Calculated properties

Compound	Symmetry	Theory	Result
AlNi$_{2}$Ge	Fm$\bar{3}$m, cubic	GGA-PBE	unit cell volume (Z = 4) 198.1 Å³
LiZn2GaS4	I-42m	AM05	unit cell volume 313.6 Å³; number of atoms in the cell 16; volume per atom 19.60 Å³
Pb$_{2}$NaSbTe$_{4}$	Cm, monoclinic	r2SCAN+rVV10	unit cell volume 524.0 Å³; number of atoms in the cell 16
NaLuSSe	R$\bar{3}$m, rhombohedral	r²SCAN	unit cell volume (hexagonal axes, 24 atoms) 567.3 Å³
Sc3MgCd4	P4/mmm	r²SCAN	unit cell volume (8 atoms) 172.2 Å³
InPdPt	C2/m, monoclinic	PET-OMat-S (machine-learned potential)	unit cell volume (Z = 4) 204.7 Å³; volume per atom 17.06 Å³
ZnNa$_{2}$Cl$_{4}$	I$\bar{4}$2m, tetragonal	r2SCAN+rVV10	unit cell volume 399.4 Å³; number of formula units Z 2
SBr$_{4}$	Pmmn, orthorhombic	r2SCAN+rVV10	unit cell volume 309.1 Å³; number of atoms in the cell 10
CoReNb	Imma, orthorhombic	r²SCAN	unit cell volume 176.6 Å³; number of atoms in the cell 12
V$_{6}$C$_{3}$B	R3, rhombohedral	GGA-PBEsol	unit cell volume (hexagonal axes, 30 atoms) 305.9 Å³; volume per atom 10.20 Å³
La$_{3}$As$_{2}$Sb	P$\bar{3}$m1, trigonal	MACE-MPA-0 (machine-learned potential)	unit cell volume (Z = 1) 189.2 Å³
SnWNbP	Imm2, orthorhombic	r2SCAN+D3(BJ)-ATM	unit cell volume (Z = 2) 140.8 Å³
Li2BeSiS4	I-42m	HSE06	unit cell volume 280.3 Å³; number of atoms in the cell 16; volume per atom 17.52 Å³
YZr5N6	C2/m	r²SCAN	unit cell volume (Z = 2) 297.6 Å³; volume per atom 12.40 Å³
Pb₄Cd₂TeSSe₄	C2	r²SCAN	unit cell volume 668.2 Å³; number of formula units Z 2; volume per atom 27.84 Å³
CoNiCa$_{2}$Si$_{4}$O$_{12}$	C2, monoclinic	r2SCAN+U	unit cell volume (40 atoms) 441.2 Å³; volume per atom 11.03 Å³